Computed values

Cr2MnFeO6 (space group C2/c) by PBE+U (remark: another spin order may be lower) → total magnetic moment 3.0 μB/formula unit
cobalt dichloride (space group P-3m1) by LDA (remark: other calculations of this phase find no net moment) → total magnetic moment 3.0 μB/formula unit
BaAlIrO6 (space group P312) by r²SCAN → total magnetic moment 0.00 μB/formula unit
LuMg2 (space group P4/nmm) by PBE → total magnetic moment 0.00 μB/formula unit
Li2Sr3Ge3 (space group Cmcm) by r2SCAN+rVV10 → total magnetic moment 0.00 μB/formula unit
manganous carbonate (space group P2/c) by PBEsol (remark: not the ground state) → total magnetic moment 5.0 μB/formula unit
TlCuAuO4 (space group C2/c) by r²SCAN → total magnetic moment 0.00 μB/formula unit
YAgTe2 (space group P-421m) by r2SCAN+rVV10 → total magnetic moment 0.00 μB/formula unit
FeTa2Ga2 (space group P4/mbm) by MS-PBEl (remark: another spin order may be lower) → total magnetic moment 2.02 μB/formula unit
Hf2NbCr2N5 (space group R3m) by LDA (remark: another spin order may be lower) → total magnetic moment 3.80 μB/formula unit
Zr2VN3 (space group C2/m) by HISS (remark: another spin order may be lower) → total magnetic moment 2.40 μB/formula unit
MnFe2Sn3 (space group Cmmm) by mBEEF → total magnetic moment 7.14 μB/formula unit